First-principles data

Calculations on Be2AlNi3 in P-3m1, No. 164 with PBEsol yield a cell volume V (Z = 1) of 59.18 Å³.

With SCAN+rVV10, we obtain for WO3 (tungstia) in P-421m, No. 113 a unit cell volume of 221.9 Å³ and a number of formula units Z of 4.

With PBE, we obtain for CaPdPb in P-62m, No. 189 a volume of the unit cell of 216.0 Å³ and a number of atoms in the cell of 9.

With r2SCAN+D4+SOC, we obtain for HgZn3SeTe3 in Amm2, No. 38 a volume of the unit cell of 452.8 Å³, a number of atoms in the cell of 16 and a volume per atom of 28.30 Å³.

With r2SCAN+rVV10, we obtain for Ca4LaTe5 in I4/m, No. 87 a unit cell volume (20 atoms) of 644.6 Å³.

With PBEsol, we obtain for cubic perovskite magnesium metastannate a cell volume V of 63.48 Å³ and a number of atoms in the cell of 5.

With PET-MAD-S 1.6 (machine-learned potential), we obtain for Ag2InGaF6 in C2/m, No. 12 a volume of the conventional unit cell of 270.3 Å³ and a number of atoms in the cell of 20.

With PET-OMAD-S (machine-learned potential), we obtain for BaAu2P4 in Fddd, No. 70 a conventional cell volume of 1235 Å³, a number of formula units Z of 8 and a volume per atom of 22.05 Å³.